Calculated properties

At the r2SCAN level, AgPdZr (I4mm) shows a unit cell volume of 107.8 Å³ and a number of formula units Z of 2.
According to r2SCAN+U, WVBiO6 (Pna2_1) has a volume of the conventional unit cell of 442.4 Å³ and a number of formula units Z of 4.
According to r2SCAN, ZnMgBa6Se8 (R32) has a cell volume V (hexagonal axes) of 1592 Å³, a number of formula units Z of 3 and a volume per atom of 33.16 Å³.
At the PBEsol level, ordered Sr0.5Ca0.5O (R-3m) shows a unit cell volume (hexagonal axes) of 181.6 Å³ and a number of atoms in the cell of 12.
According to optB86b-vdW, Pd2SeI2 (I4_1/amd) has a cell volume V (Z = 4) of 688.2 Å³ and a volume per atom of 34.41 Å³.
At the PET-MAD-S 1.6 (machine-learned potential) level, ThAs (Pm-3m) shows a cell volume (Z = 1) of 48.15 Å³.
According to r2SCAN+rVV10, Sb2Te3 (R-3m) has a volume of the unit cell (hexagonal axes, Z = 3) of 494.4 Å³.
At the r2SCAN level, PtScGe (Pnma) shows a cell volume of 208.3 Å³ and a number of formula units Z of 4.
According to PBEsol, ordered Mg0.25Cd0.75O (I4/mmm) has a unit cell volume (16 atoms) of 196.2 Å³.
According to PBE, BaGeF6 (Fm-3m) has a unit cell volume (Z = 4) of 694.7 Å³.
At the PET-OMat-S (machine-learned potential) level, HfZr (P-6m2) shows a conventional cell volume of 45.80 Å³ and a number of atoms in the cell of 2.
According to PBE, GaIn3Se5S (P1) has a conventional cell volume of 249.6 Å³, a number of formula units Z of 1 and a volume per atom of 24.96 Å³.